Computed values

MoN3Y (P21/m) | r²SCAN | hole effective mass along the b axis 0.91 mₑ | hole mass 17° off [101] 1.1 mₑ | hole mass 3° off [10−1] 4.7 mₑ
HgNpSnCl6 (P312) | r²SCAN+rVV10 | mh (∥ ab) 2.2 mₑ | mh* along c 1.9 mₑ
(10-10)-oriented La2Sc surface (R32), 3.6 Å film | BEEF-vdW (remark: doubtful: it includes the strain energy of another functional's geometry) | surface energy per unit area 0.98 J m⁻²
Cl4LiPbTl (P21/m) | r²SCAN+rVV10 | energy above hull (E_hull) 51 meV/atom | E_coh per atom 3.30 eV/atom | crystal density 5.07 g/cc | formation energy per atom including spin-orbit coupling -1.467 eV/atom
SnY2Zn (P21/m) | r²SCAN | width of the magnon spectrum 247 meV
hexagonal WC(10-10)/trigonal La2O3(0001) | r²SCAN+rVV10 | minimum atom–atom distance between film and substrate 1.39 angstrom | interface dipole 1.26 eV
Ti2VIr (P4/mmm) | r²SCAN | mean Bader charge on titanium atoms 1.17 e | mean Bader charge on vanadium atoms -0.48 e | mean Bader charge on iridium atoms -1.86 e
AlAu4Sr (Cmcm) | r²SCAN | DOS(EF) (with SOC) 0.31 per eV per atom